A Sn dopant on an In site in Ba2InSbSe5 (Cmc21, no. 36) (in the growth that favours it most) was studied in r2SCAN+rVV10 with HSE06 band edges (remark: further charges may be stable; By its imaginary polar vibration the perfect crystal would distort at 0 K, and these numbers are for the undistorted form), where its formation energy for E_F in the middle of the band gap equals 0.09 eV.
Within DFT-r2SCAN, Sr6MgRu2O12 (C2/m, no. 12) (at 600 K) is found to have a phonon thermal conductivity in the a direction inside one 100 nm grain of 1.6 W m-1 K-1, a b-axis lattice thermal conductivity of a single 100 nm grain of 1.9 W m-1 K-1 and a lattice contribution to the thermal conductivity along c within one grain of size 100 nm of 1.6 W m-1 K-1.
Within DFT-r2SCAN, Rh2Pt3Cu (P4/mmm, no. 123) (remark: metallic, and in good metals electrons carry most of the heat) is found to have a B/G of 2.46, a longitudinal wave velocity of 4.76 km/s, a speed of sound (transverse waves) of 2.44 km/s, an average sound speed v_avg of 2.74 km/s, a Debye temperature θ_D of 336 K and a minimum lattice thermal conductivity of 0.91 W m-1 K-1.
Within r2SCAN shifted to the HSE06 gap, Ca2PbTeO6 (R3, no. 146) is found to have a RI at 589 nm (polarization ⊥ c) of 2.06 and a refractive index at 589 nm for light polarized along c of 2.03.
Fe4SnSe3S2 (P4/nmm) was studied in r2SCAN+rVV10, where its ΔH_f equals -0.42 eV per atom.
The (010) surface plane of CuHg2InSe4 (Cm, no. 8) (8.4 Å film) was studied in PBEsol+D3, where its VBM depth below vacuum equals 4.92 eV.
Ta4AlC3 (0001) on top of LaTe (100) was studied in r2SCAN+rVV10, where its interfacial work of separation equals 1.99 J m⁻², its minimum atom–atom distance between film and substrate equals 2.87 Å and its work function difference (Ta4AlC3 minus LaTe) equals 2.18 eV.
barium iron tantalate (Ba2FeTaO6) (Fm-3m, no. 225) (P4/mmm order with 100% unlike pairs) was studied in mBEEF (remark: not the ground state; doubtful: it includes the strain energy of another functional's geometry), where its relative energy taking the P4/mmm atomic ordering with 33% unlike-species pairs as zero equals -31.41 meV per atom.
Within DFT-r2SCAN, Co2NiInN (P4/mmm, no. 123) is found to have a lightness in the CIE L*a*b* color space of 72, an a* of -1, a CIELAB b* of 5 and a CIELAB chroma of 5.
Au3Sn (I4/mmm, no. 139) was studied in DFT-r2SCAN (remark: elastically unstable), where its second-order elastic constant C11 equals 128 GPa, its second-order elastic constant C12 equals 98.1 GPa, its second-order elastic constant C13 equals 109 GPa, its second-order elastic constant C33 equals 141 GPa, its second-order elastic constant C44 equals 11.7 GPa and its second-order elastic constant C66 equals -7.0 GPa.
CuCoO2 delafossite (at 300 K) was studied in r2SCAN+U, where its phonon frequency below which 50% of the heat is carried for a grain size of 100 nm equals 204 1/cm and its phonon frequency below which 90% of the heat is carried for a grain size of 100 nm equals 335 1/cm.
Within DFT-r2SCAN, EuPd2P2 (I4/mmm, no. 139) is found to have a bare conduction-electron plasma energy E_p of 3.73 eV, a position of the lowest plasmon resonance of 15.89 eV, a solar absorptance α_s (opaque) of 50 %, a light transmittance τ_v of a 10 nm layer of 36 % and a mean imaginary dielectric constant ε₂ due to interband transitions at wavelengths of 800 to 2500 nm of 24.
VRh2Pt4 (C2/m, no. 12) was studied in DFT-r2SCAN, where its second-order elastic constant C11 equals 397 GPa, its second-order elastic constant C12 equals 213 GPa, its second-order elastic constant C13 equals 162 GPa, its second-order elastic constant C22 equals 360 GPa, its second-order elastic constant C23 equals 209 GPa and its second-order elastic constant C33 equals 393 GPa.
FeSb3(PO4)6 (R3, no. 146) was studied in r2SCAN+U, where its mean net atomic charge of Fe from Bader analysis equals 2.12 e, its mean net atomic charge of Sb from Bader analysis equals 3.31 e, its mean net atomic charge of P from Bader analysis equals 3.91 e and its mean net atomic charge of O from Bader analysis equals -1.48 e.
The (010) surface plane of C2H6N4O4PRb (Fdd2, no. 43) (top layer H (out of NH), then NH (out of NH2), CO, O, H (out of NH2), NH, RbP, N (out of NH) and NH2) was studied in r2SCAN+rVV10, where its mean in-plane tensile surface stress equals -0.1 N/m.
TiCoNiGe (F-43m, no. 216) was studied in DFT-r2SCAN, where its lightness in the CIE L*a*b* color space equals 72, its a* equals -3, its CIELAB b* equals -4 and its CIELAB chroma equals 5.